{"compound": "Y3Mo2N6", "space_group": "I4/mmm", "method": "r2SCAN meta-GGA", "g(E_F) [per eV per atom]": 0.33}